Crystal, Space group, Functional, ρ [g/cm³], Energy above the convex hull of competing phases [meV atom⁻¹]
monoclinic La2CoCrO6, "P2_1/c, no. 14", r2SCAN+U, 7.02, 0